Calculated properties

compound	space group	method	Eg (HSE06+SOC) [eV]	VB-edge spin splitting Δv from HSE06 [meV]	HSE06 spin splitting at the conduction band minimum [meV]	linear-in-k spin-splitting parameter of the conduction band edge from HSE06 [eV Å]	Rashba contribution to the spin texture at the conduction band edge (HSE06) [%]	single-axis share of the spin texture at the conduction band minimum in HSE06 [%]
(NH4)3PbBiGe2Te4F4	R3m	HSE06 with spin-orbit coupling	0.37	82	477	3.60	100	50